DFT results

Sc2Ru2In (Immm) by DFT (r2SCAN) => V_zz at the Sc nucleus -2.57 ×10²¹ V/m², scandium electric field gradient (EFG) asymmetry parameter 0.06, magnitude of e²qQ/h at the Sc site 13.7 MHz, Sc NQR frequency ν_NQR (highest line) 2.93 MHz, V_zz at the Ru nucleus -2.16 ×10²¹ V/m², ruthenium electric field gradient (EFG) asymmetry parameter 0.09
BaAg2Ga (P6_3/mmc) by DFT (r2SCAN) => V_zz at the Ba nucleus -11.3 ×10²¹ V/m², barium electric field gradient (EFG) asymmetry parameter 0.00, magnitude of e²qQ/h at the Ba site 64.3 MHz, Ba NQR frequency ν_NQR (highest line) 32.2 MHz, V_zz at the Ag nucleus 12.1 ×10²¹ V/m², silver electric field gradient (EFG) asymmetry parameter 0.00
Cs2TlCuBr4 (Cmcm) by r2SCAN+rVV10 => V_zz at the Cu nucleus 3.16 ×10²¹ V/m², copper electric field gradient (EFG) asymmetry parameter 0.80, magnitude of e²qQ/h at the Cu site 16.8 MHz, Cu NQR frequency ν_NQR (highest line) 9.26 MHz
ScZrPt4Si2 (Amm2) by DFT (r2SCAN) => V_zz at the Sc nucleus -1.19 ×10²¹ V/m², scandium electric field gradient (EFG) asymmetry parameter 0.41, magnitude of e²qQ/h at the Sc site 6.33 MHz, Sc NQR frequency ν_NQR (highest line) 1.33 MHz, V_zz at the Zr nucleus -2.47 ×10²¹ V/m²
TiFeGe (Pnma) by DFT (r2SCAN) => V_zz at the Ge nucleus 1.16 ×10²¹ V/m², germanium electric field gradient (EFG) asymmetry parameter 0.69, magnitude of e²qQ/h at the Ge site 5.49 MHz, Ge NQR frequency ν_NQR (highest line) 0.879 MHz
La4CoAl (P2_1/m) by DFT (r2SCAN) => V_zz at the Co nucleus 7.66 ×10²¹ V/m², cobalt electric field gradient (EFG) asymmetry parameter 0.67, magnitude of e²qQ/h at the Co site 77.8 MHz, Co NQR frequency ν_NQR (highest line) 15.9 MHz, V_zz at the Al nucleus -0.58 ×10²¹ V/m², aluminum electric field gradient (EFG) asymmetry parameter 0.41
Ba5B4TeO14 (P4/mnc) by DFT (r2SCAN) => V_zz at the B nucleus 2.63 ×10²¹ V/m², boron electric field gradient (EFG) asymmetry parameter 0.56, magnitude of e²qQ/h at the B site 2.58 MHz, B NQR frequency ν_NQR (highest line) 1.35 MHz, V_zz at the Te nucleus -26.4 ×10²¹ V/m², tellurium electric field gradient (EFG) asymmetry parameter 0.00
K11LiMn4O16 (I-42m) by r2SCAN+U => V_zz at the Li nucleus 0.036 ×10²¹ V/m², lithium electric field gradient (EFG) asymmetry parameter 0.01, magnitude of e²qQ/h at the Li site 0.035 MHz, Li NQR frequency ν_NQR (highest line) 0.018 MHz, V_zz at the Mn nucleus 0.41 ×10²¹ V/m², manganese electric field gradient (EFG) asymmetry parameter 0.84
SrLaSeS (R3m) by r2SCAN+rVV10 => V_zz at the Sr nucleus -0.54 ×10²¹ V/m², strontium electric field gradient (EFG) asymmetry parameter 0.00, magnitude of e²qQ/h at the Sr site 4.00 MHz, Sr NQR frequency ν_NQR (highest line) 0.667 MHz, V_zz at the La nucleus -0.08 ×10²¹ V/m², lanthanum electric field gradient (EFG) asymmetry parameter 0.00
Au5In2Ge (P1) by DFT (r2SCAN) => V_zz at the Ge nucleus -3.47 ×10²¹ V/m², germanium electric field gradient (EFG) asymmetry parameter 0.92, magnitude of e²qQ/h at the Ge site 16.5 MHz, Ge NQR frequency ν_NQR (highest line) 2.54 MHz
RhPt2Ge3 (R-3c) by DFT (r2SCAN) => V_zz at the Rh nucleus -5.60 ×10²¹ V/m², rhodium electric field gradient (EFG) asymmetry parameter 0.00, V_zz at the Ge nucleus -4.11 ×10²¹ V/m², germanium electric field gradient (EFG) asymmetry parameter 0.81, magnitude of e²qQ/h at the Ge site 19.5 MHz, Ge NQR frequency ν_NQR (highest line) 3.06 MHz
AcMg2Pt (Cmcm) by DFT (r2SCAN) => V_zz at the Ac nucleus 15.7 ×10²¹ V/m², actinium electric field gradient (EFG) asymmetry parameter 0.47, V_zz at the Mg nucleus 1.02 ×10²¹ V/m², magnesium electric field gradient (EFG) asymmetry parameter 0.76, magnitude of e²qQ/h at the Mg site 4.93 MHz, Mg NQR frequency ν_NQR (highest line) 1.36 MHz
TlPbAlF6 (Imma) by DFT (r2SCAN) => V_zz at the Tl nucleus -8.93 ×10²¹ V/m², thallium electric field gradient (EFG) asymmetry parameter 0.30, V_zz at the Pb nucleus -17.5 ×10²¹ V/m², lead electric field gradient (EFG) asymmetry parameter 0.96, V_zz at the Al nucleus 2.55 ×10²¹ V/m², aluminum electric field gradient (EFG) asymmetry parameter 0.02
HfAgIn2 (P4/mmm) by DFT (r2SCAN) => V_zz at the Hf nucleus 20.1 ×10²¹ V/m², hafnium electric field gradient (EFG) asymmetry parameter 0.00, magnitude of e²qQ/h at the Hf site 1634 MHz, Hf NQR frequency ν_NQR (highest line) 350 MHz, V_zz at the Ag nucleus 0.71 ×10²¹ V/m², silver electric field gradient (EFG) asymmetry parameter 0.00
C15H9NO3 (P-1) by r2SCAN+rVV10 => V_zz at the N nucleus -6.22 ×10²¹ V/m², nitrogen electric field gradient (EFG) asymmetry parameter 0.10, magnitude of e²qQ/h at the N site 3.07 MHz, N NQR frequency ν_NQR (highest line) 2.38 MHz
BiSn4Te3 (I4/mmm) by r2SCAN+rVV10 => V_zz at the Bi nucleus -25.8 ×10²¹ V/m², bismuth electric field gradient (EFG) asymmetry parameter 0.00, magnitude of e²qQ/h at the Bi site 263 MHz, Bi NQR frequency ν_NQR (highest line) 43.9 MHz
Fr3Ca2I7 (I4/mmm) by r2SCAN+rVV10 => V_zz at the Ca nucleus -0.32 ×10²¹ V/m², calcium electric field gradient (EFG) asymmetry parameter 0.00, magnitude of e²qQ/h at the Ca site 0.320 MHz, Ca NQR frequency ν_NQR (highest line) 0.069 MHz
Rb4PoO (Cmcm) by r2SCAN+rVV10 => V_zz at the Po nucleus -9.00 ×10²¹ V/m², polonium electric field gradient (EFG) asymmetry parameter 0.87, V_zz at the O nucleus 2.07 ×10²¹ V/m², oxygen electric field gradient (EFG) asymmetry parameter 0.60, magnitude of e²qQ/h at the O site 1.28 MHz, O NQR frequency ν_NQR (highest line) 0.362 MHz
La9Mg3Co2 (P-3m1) by DFT (r2SCAN) => V_zz at the Co nucleus -0.15 ×10²¹ V/m², cobalt electric field gradient (EFG) asymmetry parameter 0.00, magnitude of e²qQ/h at the Co site 1.52 MHz, Co NQR frequency ν_NQR (highest line) 0.325 MHz
La3Ni2Zn2Si4 (Immm) by DFT (r2SCAN) => V_zz at the Zn nucleus 4.41 ×10²¹ V/m², zinc electric field gradient (EFG) asymmetry parameter 0.13, magnitude of e²qQ/h at the Zn site 13.0 MHz, Zn NQR frequency ν_NQR (highest line) 3.89 MHz
Cu3O2(BO3) (P2_1/c) by DFT (r2SCAN) => V_zz at the B nucleus 2.48 ×10²¹ V/m², boron electric field gradient (EFG) asymmetry parameter 0.05, magnitude of e²qQ/h at the B site 2.44 MHz, B NQR frequency ν_NQR (highest line) 1.22 MHz
HfZnGa (P-6m2) by DFT (r2SCAN) => V_zz at the Hf nucleus -25.7 ×10²¹ V/m², hafnium electric field gradient (EFG) asymmetry parameter 0.00, magnitude of e²qQ/h at the Hf site 2092 MHz, Hf NQR frequency ν_NQR (highest line) 448 MHz, V_zz at the Zn nucleus 1.76 ×10²¹ V/m², zinc electric field gradient (EFG) asymmetry parameter 0.00
K3NpTi2O8 (P-3m1) by r2SCAN+U => V_zz at the Ti nucleus -5.55 ×10²¹ V/m², titanium electric field gradient (EFG) asymmetry parameter 0.00, magnitude of e²qQ/h at the Ti site 33.1 MHz, Ti NQR frequency ν_NQR (highest line) 7.10 MHz
CdCl2-type nickel dioxide by r2SCAN+U+rVV10 => V_zz at the Ni nucleus -2.00 ×10²¹ V/m², nickel electric field gradient (EFG) asymmetry parameter 0.00, magnitude of e²qQ/h at the Ni site 7.83 MHz, Ni NQR frequency ν_NQR (highest line) 3.92 MHz, V_zz at the O nucleus -3.99 ×10²¹ V/m², oxygen electric field gradient (EFG) asymmetry parameter 0.00